Calculated properties

Within r2SCAN, BeZnSi2As4 (space group I-4) (remark: signs depend on the cell's orientation) is found to have a r63^ion of -0.39 pm/V, a r41^ion of -0.40 pm/V, a r51^ion of -0.02 pm/V and a r13^ion of -0.06 pm/V.
Within r2SCAN, Bi₂O₂(SO₃) (space group P1, triclinic) (remark: signs depend on the cell's orientation) is found to have a r22^ion of 10.1 pm/V, a r31^ion of -9.24 pm/V, a r21^ion of -6.53 pm/V, a r11^ion of -5.44 pm/V, a r51^ion of 5.07 pm/V and a r61^ion of 3.84 pm/V.
Within r2SCAN, PtAsP (space group P2₁3, cubic) (remark: signs depend on the cell's orientation) is found to have a r41^ion of 0.01 pm/V.
alpha-Na2S2 (space group P-62m) was studied in r2SCAN (remark: signs depend on the cell's orientation), where its r11^ion equals 0.00 pm/V.
Within r2SCAN and r2SCAN+rVV10, Ga₂Te₂S (space group Imm2, orthorhombic) (remark: signs depend on the cell's orientation) is found to have a r51^ion of 1.43 pm/V, a r13^ion of 0.76 pm/V, a r23^ion of -0.28 pm/V, a r42^ion of 0.33 pm/V and a r33^ion of 0.19 pm/V.
Within r2SCAN, YAl7N8 (space group Cm) (remark: signs depend on the cell's orientation) is found to have a r11^ion of 1.26 pm/V, a r23^ion of -0.32 pm/V, a r42^ion of -0.32 pm/V, a r33^ion of 0.37 pm/V, a r21^ion of -0.64 pm/V and a r13^ion of 0.08 pm/V.
LuY₃O₆ (lutetium yttrium oxide) (space group C2, monoclinic) was studied in r2SCAN (remark: signs depend on the cell's orientation), where its r12^ion equals 0.15 pm/V, its r61^ion equals 0.10 pm/V, its r22^ion equals 0.09 pm/V, its r43^ion equals -0.04 pm/V, its r63^ion equals 0.04 pm/V and its r41^ion equals -0.04 pm/V.
Si2ON2 (space group Cmc21) was studied in r2SCAN (remark: signs depend on the cell's orientation), where its r23^ion equals -0.19 pm/V, its r51^ion equals 0.05 pm/V and its r13^ion equals 0.15 pm/V.